{"compound": "titanium oxide (Ti₃O₅)", "space_group": "C2/m", "method": "r2SCAN+U", "modulus of elasticity in shear [GPa]": 75.2, "Young's modulus E [GPa]": 194, "Poisson coefficient": 0.29, "volumetric mass density [g/cm³]": 4.13, "inverse volume compressibility [GPa]": 143, "universal elastic anisotropy index": 1.0, "observed": "density = 4.24 g/cm³ (monoclinic, X-ray density)"}
{"compound": "intermetallic MgNb₃Ru₄", "space_group": "I4/mmm", "method": "r²SCAN", "modulus of elasticity in shear [GPa]": 99.5, "Young's modulus E [GPa]": 261, "Poisson coefficient": 0.31, "volumetric mass density [g/cm³]": 9.53, "inverse volume compressibility [GPa]": 228, "universal elastic anisotropy index": 0.02}